Computed values

Formula, Space group, Method, Remark, Result
Cs4Zr3Br12, R-3m, r²SCAN+rVV10, -, "highest magnetic moment on any atom 0.52 Bohr magnetons; saturation magnetisation μ_0M_s 0.00 T; lowest energy among non-FM spin configurations, referenced to FM -31.5 meV per magnetic atom"
NaMn2HO2, Cmc21, r²SCAN, -, "highest magnetic moment on any atom 3.60 Bohr magnetons; saturation magnetisation μ_0M_s 0.00 T; lowest energy among non-FM spin configurations, referenced to FM -196.8 meV per magnetic atom"
LaPaPd2Si6, P4mm, r²SCAN, the magnetic order is undecided, "highest magnetic moment on any atom 0.91 Bohr magnetons; saturation magnetisation μ_0M_s 0.00 T; magnitude of the spin polarization at the Fermi level 0.0 %; lowest energy among non-FM spin configurations, referenced to FM -2 meV per magnetic atom"
V3(BO3)2, Pnnm, r²SCAN, -, "highest magnetic moment on any atom 2.19 Bohr magnetons; saturation magnetisation μ_0M_s 0.00 T; lowest energy among non-FM spin configurations, referenced to FM -108 meV per magnetic atom"
ThMn2P2, I4/mmm, r²SCAN, -, "highest magnetic moment on any atom 3.07 Bohr magnetons; saturation magnetisation μ_0M_s 0.00 T; magnitude of the spin polarization at the Fermi level 0.0 %; lowest energy among non-FM spin configurations, referenced to FM -79 meV per magnetic atom"
Na3Cu3Mn2O10, Cm, r²SCAN+U, -, "highest magnetic moment on any atom 2.65 Bohr magnetons; saturation magnetisation μ_0M_s 0.00 T; lowest energy among non-FM spin configurations, referenced to FM -38 meV per magnetic atom"
CuGaF6, P321, GGA-PBE, -, "highest magnetic moment on any atom 0.97 Bohr magnetons; saturation magnetisation μ_0M_s 0.00 T; lowest energy among non-FM spin configurations, referenced to FM -203 meV per magnetic atom"
MnRh3C, Pm-3m, r²SCAN, -, "highest magnetic moment on any atom 4.35 Bohr magnetons; saturation magnetisation μ_0M_s 1.00 T; magnitude of the spin polarization at the Fermi level 0.0 %; lowest energy among non-FM spin configurations, referenced to FM 45.6 meV per magnetic atom"